DFT results

SCAN predicts that Ba2BiInSe5 (space group Cmc21) has a computed energy gap of 1.36 eV. As measured, it has a band gap of 1.4 eV.
M05-2X gives CaAgSb (space group F-43m) a computed energy gap of 2.66 eV.
TPSSh predicts that Be2Zn2TeS3 (space group Cm) has a computed energy gap of 2.83 eV.
hybrid DFT (HSE06) gives ZrFeRhIn (space group F-43m) a computed energy gap of 0.00 eV.